Simulation summary

Q: What does HSE06 + spin-orbit coupling give for positive charge carriers (holes) in BiYS₃ (P2₁/m)?
A: The S at carrier concentration 1e+18 cm⁻³ and T = 300 K is 473 μV/K, the S at carrier concentration 1e+19 cm⁻³ and T = 300 K is 277 μV/K, the S at carrier concentration 1e+20 cm⁻³ and T = 300 K is 103 μV/K and the S at carrier concentration 1e+21 cm⁻³ and T = 300 K is 29 μV/K.

Task: estimate the r2SCAN + spin-orbit coupling result for positive charge carriers (holes) in In₃BiS₄ (Cc) (remark: The undoped crystal's own electrons and holes change the coefficient by 10 μV/K or more up to 10¹⁸ per cm³ at 600 K and up to 10¹⁹ at 900 K, and the second set's often at heavier doping and lower temperature too. Those values, of which some even have their sign reversed, hang on the gap, and on giving electrons and holes the same relaxation time. r2SCAN usually makes a gap too narrow. HSE06 gives these bands a gap of 1.05 eV).
Answer: S at carrier concentration 1e+18 cm⁻³ and T = 300 K 562 μV/K, S at carrier concentration 1e+19 cm⁻³ and T = 300 K 367 μV/K, S at carrier concentration 1e+20 cm⁻³ and T = 300 K 195 μV/K and S at carrier concentration 1e+21 cm⁻³ and T = 300 K 65 μV/K

Q: What does r2SCAN + spin-orbit coupling give for positive charge carriers (holes) in AuTe₂Cl (Cmcm) (remark: The undoped crystal's own electrons and holes change the coefficient by 10 μV/K or more up to 10²⁰ per cm³ at 300 K, up to 10²⁰ at 600 K and up to 10²⁰ at 900 K, and the second set's often at heavier doping and lower temperature too. Those values, of which some even have their sign reversed, hang on the overlap, and on giving electrons and holes the same relaxation time. r2SCAN can close a real gap. HSE06 gives these bands no gap)?
A: The S at carrier concentration 1e+18 cm⁻³ and T = 300 K is -3 μV/K, the S at carrier concentration 1e+19 cm⁻³ and T = 300 K is -2 μV/K and the S at carrier concentration 1e+21 cm⁻³ and T = 300 K is 16 μV/K.

Task: estimate the HSE06 + spin-orbit coupling result for free carriers (electrons) in LiRbBr₂ (Cmcm).
Answer: S at carrier concentration 1e+18 cm⁻³ and T = 300 K -367 μV/K, S at carrier concentration 1e+19 cm⁻³ and T = 300 K -180 μV/K and S at carrier concentration 1e+20 cm⁻³ and T = 300 K -53 μV/K